Calculated properties

According to r2SCAN meta-GGA, the complex formed by a Sn-on-Ga substitution and an Al-on-Ga substitution in beta-Ga2O3 has an E_bind (positive if bound) for Al_{Ga}^{×} + Sn_{Ga}^{•} -> (Al_{Ga}–Sn_{Ga})^{•} of 0.01 eV.
According to PBE0, the complex formed by a Zn-on-Ga antisite defect and a Si-on-Ga substitution in InGaZnO4 [P2/m] (ordered alloy phase) has an E_bind (positive if bound) for Si_{Ga}^{•} + Zn_{Ga}^{×} -> (Si_{Ga}–Zn_{Ga})^{•} of 0.25 eV and an E_bind (positive if bound) for Si_{Ga}^{•} + Zn_{Ga}′ -> (Si_{Ga}–Zn_{Ga})^{×} of 0.57 eV.